Simulation summary

Within r2SCAN, erbium copper sulfide (ErCuS2) (Pnma) is found to have a rms displacement along one axis at 0 K (Er) of 0.035 Å, a rms displacement along one axis at 0 K (Cu) of 0.055 Å and a rms displacement along one axis at 0 K (S) of 0.050 Å. Within HSE06, potassium protactinium fluoride (K2PaF6) (P-62m) is found to have a theoretical band gap of 3.14 eV. rubidium potassium hydride (RbK5H6) (C2/m) was studied in r2SCAN, where its formation energy equals -0.28 eV/atom. titanium aluminum arsenide (Ti6AlAs2) (P-62m) was studied in r2SCAN, where its reflectance (450 nm) equals 49 %, its reflectance (550 nm) equals 41 %, its reflectance (633 nm) equals 60 % and its reflectance (650 nm) equals 61 %. rubidium potassium osmium chloride (RbKOsCl6) (P312) was studied in r2SCAN+rVV10 shifted to the HSE06 gap, where its theoretical onset above band gap equals 0.02 eV, its onset of direct absorption at 10 per μm equals 2.84 eV, its direct absorption at 589 nm equals 0.00 per μm and its efficiency of an ideal solar cell 0.5 μm thick by direct absorption equals 9.4 %. A (001)-oriented surface of nickel titanium oxide (NiTi2O5) (Cmcm) (4.9 Å film) was studied in r2SCAN, where its largest spin moment on one atom equals 1.653 μB. Within r2SCAN, BiRhGeO6 (P-31c) is found to have a volume of 12.1 Å³/atom. tungsten cobalt phosphide (WCoP) (P21/m) was studied in r2SCAN, where its states at the Fermi level per eV per atom of its element (W 5d) equals 0.52, its states at the Fermi level per eV per atom of its element (Co 3d) equals 0.53 and its states at the Fermi level per eV per atom of its element (P 3p) equals 0.057.